We ran r2SCAN on AgNi6S8 (R-3) and found that its elastic constant (C11) is 77.9 GPa, its elastic constant (C12) is 34.0 GPa, its elastic constant (C13) is 46.2 GPa, its elastic constant (C33) is 160 GPa, its elastic constant (C44) is 20.9 GPa and its elastic constant (C14) is 12.1 GPa.
When Ca2Mg3Si4 (C2/m) is calculated with r2SCAN, the elastic constant (C11) is 99.5 GPa, the elastic constant (C12) is 33.5 GPa, the elastic constant (C13) is 37.6 GPa, the elastic constant (C22) is 112 GPa, the elastic constant (C23) is 25.4 GPa and the elastic constant (C33) is 117 GPa.
We ran r2SCAN on InAuCa4N2 (Amm2) and found that its elastic constant (C44) is 28.4 GPa, its elastic constant (C55) is 10.4 GPa and its elastic constant (C66) is 31.4 GPa.
When RhTiAs (F-43m) is calculated with r2SCAN, the elastic constant (C11) is 229 GPa, the elastic constant (C12) is 142 GPa and the elastic constant (C44) is 76.9 GPa.
We ran r2SCAN+rVV10 on C6H4CdN4S2 (P2_1/m) and found that its elastic constant (C44) is 5.1 GPa, its elastic constant (C55) is 6.6 GPa, its elastic constant (C66) is 5.1 GPa, its elastic constant (C15) is 2.1 GPa, its elastic constant (C25) is -3.4 GPa and its elastic constant (C35) is -1.0 GPa.
We ran r2SCAN on Ga6Mg2Ca (Immm) and found that its elastic constant (C44) is 40.4 GPa, its elastic constant (C55) is 23.9 GPa and its elastic constant (C66) is 36.9 GPa.
We ran r2SCAN+rVV10 on C16H17NO (P2_1) and found that its elastic constant (C46) is -0.4 GPa.
When Fe21O23 (P1) is calculated with r2SCAN+U, the elastic constant (C11) is 244 GPa, the elastic constant (C12) is 112 GPa, the elastic constant (C13) is 118 GPa, the elastic constant (C22) is 248 GPa, the elastic constant (C23) is 125 GPa and the elastic constant (C33) is 251 GPa.
We ran r2SCAN on IrZr3Sc3Te2 (P-62m) and found that its elastic constant (C11) is 162 GPa, its elastic constant (C12) is 86.7 GPa, its elastic constant (C13) is 58.6 GPa, its elastic constant (C33) is 151 GPa and its elastic constant (C44) is 64.1 GPa.
When Cu5Pd6Ge (Cmmm) is calculated with r2SCAN, the elastic constant (C44) is 96.2 GPa, the elastic constant (C55) is 92.6 GPa and the elastic constant (C66) is 6.2 GPa.
We ran r2SCAN+U on Sn2MnSr2O8 (C2/m) and found that its elastic constant (C44) is 68.6 GPa, its elastic constant (C55) is 55.4 GPa, its elastic constant (C66) is 29.7 GPa, its elastic constant (C15) is 2.2 GPa, its elastic constant (C25) is -7.5 GPa and its elastic constant (C35) is -19.0 GPa.
When C12H12Cu3N8 (P-1) is calculated with r2SCAN+rVV10, the elastic constant (C11) is 24.2 GPa, the elastic constant (C12) is 11.8 GPa, the elastic constant (C13) is 30.3 GPa, the elastic constant (C22) is 20.8 GPa, the elastic constant (C23) is 13.4 GPa and the elastic constant (C33) is 120 GPa.
We ran r2SCAN+U on Co3Ca2O8 (P-1) and found that its elastic constant (C45) is -0.8 GPa, its elastic constant (C46) is 17.5 GPa and its elastic constant (C56) is 4.1 GPa.
We ran r2SCAN on CsBe2HP2O8 (P-1) and found that its elastic constant (C24) is 16.4 GPa, its elastic constant (C25) is 5.1 GPa, its elastic constant (C26) is -1.1 GPa, its elastic constant (C34) is 12.7 GPa, its elastic constant (C35) is 4.3 GPa and its elastic constant (C36) is 2.8 GPa.
When Sc3SiSe2 (C2/c) is calculated with r2SCAN, the elastic constant (C46) is 17.8 GPa.
When NaSrP3O9 (P-1) is calculated with r2SCAN, the elastic constant (C11) is 158 GPa, the elastic constant (C12) is 28.0 GPa, the elastic constant (C13) is 34.7 GPa, the elastic constant (C22) is 92.6 GPa, the elastic constant (C23) is 26.3 GPa and the elastic constant (C33) is 73.1 GPa.